Calculated properties

| Compound | Space group | Theory | Result |
|---|---|---|---|
| YNi2GeP | I4mm | DFT (r2SCAN) | field gradient Vzz (Y) -1.17 ×10²¹ V/m²; field gradient's asymmetry (Y) 0.00; field gradient Vzz (Ni) 0.96 ×10²¹ V/m²; field gradient's asymmetry (Ni) 0.39; quadrupole coupling size (Ni) 3.76 MHz; highest NQR line (Ni) 1.93 MHz |
| CsPbPS4 | Pnma | r²SCAN+rVV10 | field gradient Vzz (Cs) 7.36 ×10²¹ V/m²; field gradient's asymmetry (Cs) 0.55; quadrupole coupling size (Cs) 0.611 MHz; highest NQR line (Cs) 0.127 MHz; field gradient Vzz (Pb) 15.8 ×10²¹ V/m²; field gradient's asymmetry (Pb) 0.39 |
| Au1 Se1 Sr1 Te2 Y1 | Cmcm, orthorhombic | r²SCAN+rVV10 | field gradient Vzz (Sr) -1.36 ×10²¹ V/m²; field gradient's asymmetry (Sr) 0.30; quadrupole coupling size (Sr) 10.0 MHz; highest NQR line (Sr) 1.66 MHz; field gradient Vzz (Y) -2.10 ×10²¹ V/m²; field gradient's asymmetry (Y) 0.60 |
| C2H8N2S2Zn2 | Pbca, orthorhombic | r²SCAN+rVV10 | field gradient Vzz (N) -6.52 ×10²¹ V/m²; field gradient's asymmetry (N) 0.42; quadrupole coupling size (N) 3.22 MHz; highest NQR line (N) 2.75 MHz; field gradient Vzz (Zn) 2.04 ×10²¹ V/m²; field gradient's asymmetry (Zn) 0.29 |
| Ba1 P2 Rh5 | Immm, orthorhombic | DFT (r2SCAN) | field gradient Vzz (Ba) 7.02 ×10²¹ V/m²; field gradient's asymmetry (Ba) 0.14; quadrupole coupling size (Ba) 40.1 MHz; highest NQR line (Ba) 20.1 MHz; field gradient Vzz (P) 4.16 ×10²¹ V/m²; field gradient's asymmetry (P) 0.39 |
| Ga1 Pd6 Ta1 | P4/mmm, tetragonal | DFT (r2SCAN) | field gradient Vzz (Ta) 1.41 ×10²¹ V/m²; field gradient's asymmetry (Ta) 0.00; quadrupole coupling size (Ta) 108 MHz; highest NQR line (Ta) 23.1 MHz; field gradient Vzz (Ga) 0.43 ×10²¹ V/m²; field gradient's asymmetry (Ga) 0.00 |
| tetradymite-type Hf2PTe2 | R-3m | r²SCAN+rVV10 | field gradient Vzz (Hf) -7.03 ×10²¹ V/m²; field gradient's asymmetry (Hf) 0.00; quadrupole coupling size (Hf) 572 MHz; highest NQR line (Hf) 123 MHz; field gradient Vzz (P) -1.04 ×10²¹ V/m²; field gradient's asymmetry (P) 0.00 |
| Ga5 Rh6 Sn1 | Cmmm, orthorhombic | DFT (r2SCAN) | field gradient Vzz (Sn) -6.89 ×10²¹ V/m²; field gradient's asymmetry (Sn) 0.02 |
| Co1 Fe1 Ge2 O6 | C2/c, monoclinic | r²SCAN+U | field gradient Vzz (Co) 8.43 ×10²¹ V/m²; field gradient's asymmetry (Co) 0.80; quadrupole coupling size (Co) 85.6 MHz; highest NQR line (Co) 17.1 MHz; field gradient Vzz (Fe) 18.3 ×10²¹ V/m²; field gradient's asymmetry (Fe) 0.31 |
| Ba2 Bi1 Sb1 | Amm2, orthorhombic | r²SCAN+rVV10 | field gradient Vzz (Bi) 101 ×10²¹ V/m²; field gradient's asymmetry (Bi) 0.00; quadrupole coupling size (Bi) 1030 MHz; highest NQR line (Bi) 172 MHz; field gradient Vzz (Sb) 47.1 ×10²¹ V/m²; field gradient's asymmetry (Sb) 0.02 |
| Cl2 O1 Os1 | Immm, orthorhombic | r²SCAN+rVV10 | field gradient Vzz (O) 2.98 ×10²¹ V/m²; field gradient's asymmetry (O) 0.06; quadrupole coupling size (O) 1.85 MHz; highest NQR line (O) 0.554 MHz; field gradient Vzz (Cl) -19.9 ×10²¹ V/m²; field gradient's asymmetry (Cl) 0.51 |
| As2 Co1 Hf3 Zr3 | P-62m, hexagonal | DFT (r2SCAN) | field gradient Vzz (As) -2.79 ×10²¹ V/m²; field gradient's asymmetry (As) 0.00; quadrupole coupling size (As) 21.0 MHz; highest NQR line (As) 10.5 MHz |